Simulation summary

| formula | space group | functional | result |
|---|---|---|---|
| Ca$_2$YMoO$_6$ (calcium yttrium molybdenum oxide) | No. 14 | r2SCAN+U | mean onsite force constant of the calcium atoms 117 N/m; mean onsite force constant of the yttrium atoms 255 N/m; mean onsite force constant of the molybdenum atoms 480 N/m; mean onsite force constant of the oxygen atoms 174 N/m |
| NiCrO$_4$·H$_2$O | No. 15 | r2SCAN+U | mean onsite force constant of the nickel atoms 197 N/m; mean onsite force constant of the chromium atoms 985 N/m; mean onsite force constant of the oxygen atoms 332 N/m; mean onsite force constant of the hydrogen atoms 244 N/m |
| elpasolite K$_2$NaAlH$_6$ | - | r²SCAN | mean onsite force constant of the potassium atoms 38 N/m; mean onsite force constant of the sodium atoms 45 N/m; mean onsite force constant of the aluminum atoms 221 N/m; mean onsite force constant of the hydrogen atoms 59 N/m |
| Na2TiOS2 | P21/c | r²SCAN | mean onsite force constant of the sodium atoms 33 N/m; mean onsite force constant of the titanium atoms 410 N/m; mean onsite force constant of the oxygen atoms 207 N/m; mean onsite force constant of the sulfur atoms 116 N/m |